When tetragonal BaIrZn3 (space group P4/nmm) is calculated with r²SCAN, the energy of formation is -0.39 eV/atom.